{"compound": "YSc2In3Se6", "space_group": "C2/m", "method": "LDA", "mean atomic volume [Å³ per atom]": 24.4}
{"compound": "hcp Ru", "space_group": "P63/mmc", "method": "rev-vdW-DF2", "bulk modulus B_0 [GPa]": 328, "experiment": "bulk modulus = 320.8 GPa (hcp)"}
{"compound": "Sr3NF3", "space_group": "Pm-3m", "method": "r²SCAN", "remark": "without LO-TO splitting", "highest-frequency Γ mode without LO–TO splitting [cm-1]": 290}
{"compound": "(001)-oriented InCo2Ho surface", "space_group": "Pmma", "system": "terminated by In over Ho", "method": "r²SCAN", "γ_surf [J m-2]": 0.95}